At the r2SCAN+rVV10 level, TlBiZn2Cl8 (R-3) shows an electron mass (in the ab plane) of 1.6 m_e and an electron mass (along c) of 0.96 m_e.

According to r2SCAN+U, Ba₂BiFeO₅ (Cmc2₁) has an electron mass (along a) of 11 m_e and an electron mass (along b) of 20 m_e.

According to r2SCAN+U, Fe₂MgO₄ (Cmcm) has an electron mass (along a) of 1.0 m_e, an electron mass (along c) of 33 m_e and an electron mass (along b) of 38 m_e.

At the r2SCAN+rVV10 level, Cs2Pr2PaSe6 (C2/m) shows an electron mass (at 20° from the normal to the bc plane) of 1.1 m_e, an electron mass (along b) of 1.3 m_e and an electron mass (at 20° from c) of 1.9 m_e.

According to r²SCAN, CsH₃KLi (P2₁/m) has an electron mass (along c) of 0.80 m_e, an electron mass (along b) of 1.2 m_e and an electron mass (normal to the bc plane) of 2.1 m_e.

At the r2SCAN+rVV10 level, In₃LaTe₆Y₂ (C2/m) shows an electron mass (along a) of 0.38 m_e, an electron mass (along b) of 0.55 m_e and an electron mass (normal to the ab plane) of 2.5 m_e.

At the r2SCAN+rVV10 level, At₂Sn (P6₃mc) shows an electron mass (in the ab plane) of 0.18 m_e and an electron mass (along c) of 0.42 m_e.

At the r²SCAN level, O₆PoPtSr (P312) shows an electron mass (in the ab plane) of 1.5 m_e and an electron mass (along c) of 0.86 m_e.

According to r2SCAN+rVV10, C₃H₂CuN₇ (P2₁/c) has an electron mass (along a) of 3.3 m_e, an electron mass (normal to the ab plane) of 12 m_e and an electron mass (along b) of 13 m_e.

According to r2SCAN+rVV10, AgAl₅Se₈ (P-42m) has an electron mass (in the ab plane) of 0.27 m_e and an electron mass (along c) of 0.42 m_e.

At the r²SCAN level, KLuO₇P₂ (P2₁/c) shows an electron mass (at 15° from [10−1]) of 0.52 m_e, an electron mass (along b) of 0.53 m_e and an electron mass (at 7° from [101]) of 0.58 m_e.

At the r2SCAN+U level, BiCrGa₂O₆ (C2/c) shows an electron mass (at 27° from c) of 1.5 m_e, an electron mass (along b) of 3.9 m_e and an electron mass (at 3° from [101]) of 4.7 m_e.

According to r²SCAN, BaF₂ (P-62m) has an electron mass (in the ab plane) of 0.88 m_e and an electron mass (along c) of 0.40 m_e.

According to r²SCAN, CaGe₂O₆Sr (C2/c) has an electron mass (at 19° from c) of 0.40 m_e, an electron mass (along b) of 0.48 m_e and an electron mass (at 19° from the normal to the bc plane) of 0.49 m_e.

At the r2SCAN+U+rVV10 level, CsI₆SrV (C2) shows an electron mass (along a) of 3.8 m_e and an electron mass (along b) of 13 m_e.

At the r²SCAN level, F₆NaPtRb (P312) shows an electron mass (in the ab plane) of 19 m_e and an electron mass (along c) of 14 m_e.

At the r2SCAN+rVV10 level, PuRb₄Se₈Y₃ (R-3m) shows an electron mass (in the ab plane) of 7.8 m_e.

According to r²SCAN, As₂CdLa₂MnO₂ (P-4m2) has an electron mass (in the ab plane) of 0.44 m_e and an electron mass (along c) of 9.3 m_e.

According to r2SCAN+rVV10, As₃Ba₆N (R-3) has an electron mass (in the ab plane) of 0.31 m_e and an electron mass (along c) of 0.34 m_e.

According to r2SCAN+rVV10, Br₃NY₂ (C2/m) has an electron mass (along b) of 0.80 m_e, an electron mass (at 14° from a) of 1.5 m_e and an electron mass (at 14° from the normal to the ab plane) of 4.5 m_e.

At the r2SCAN+U level, AlMoO₄Zn (Cmcm) shows an electron mass (along c) of 0.35 m_e, an electron mass (along b) of 0.41 m_e and an electron mass (along a) of 0.44 m_e.

At the r²SCAN level, In₂O₉Te₃ (Pnma) shows an electron mass (along c) of 1.5 m_e, an electron mass (along a) of 4.5 m_e and an electron mass (along b) of 4.9 m_e.

At the r2SCAN+rVV10 level, As₂KRbSn₂ (P3m1) shows an electron mass (in the ab plane) of 0.11 m_e and an electron mass (along c) of 0.15 m_e.

At the r²SCAN level, Na₂O₂Pb (Pbcn) shows an electron mass (along c) of 0.99 m_e, an electron mass (along a) of 1.2 m_e and an electron mass (along b) of 1.5 m_e.

At the r2SCAN+rVV10 level, K₃PaS₆Sn₂ (C2/m) shows an electron mass (at 10° from a) of 34 m_e and an electron mass (along b) of 47 m_e.

According to r2SCAN+rVV10, Br₆GePmTl (P312) has an electron mass (in the ab plane) of 1.6 m_e and an electron mass (along c) of 0.97 m_e.

At the r2SCAN+rVV10 level, C₁₀H₁₂Cl₂N₂ (P2₁/c) shows an electron mass (along b) of 2.5 m_e and an electron mass (along c) of 3.6 m_e.

According to r2SCAN+rVV10, AlAuSe₂ (C2) has an electron mass (along b) of 0.28 m_e, an electron mass (at 20° from [101]) of 0.38 m_e and an electron mass (at 23° from [10−1]) of 0.61 m_e.

According to r2SCAN+U, CaCoF₅ (C2/m) has an electron mass (normal to the bc plane) of 35 m_e.

At the r2SCAN+rVV10 level, Ba₂CuIO₂ (P2₁/m) shows an electron mass (along b) of 0.75 m_e, an electron mass (at 18° from the normal to the bc plane) of 1.3 m_e and an electron mass (at 18° from c) of 2.2 m_e.

At the r²SCAN level, henmilite B₂Ca₂CuH₁₂O₁₂ (P-1) shows an electron mass (at 16° from a) of 4.4 m_e and an electron mass (at 14° from c) of 8.3 m_e.

According to r2SCAN+rVV10, K3Na2SnAs3 (Cmce) has an electron mass (along a) of 0.18 m_e, an electron mass (along b) of 0.20 m_e and an electron mass (along c) of 0.22 m_e.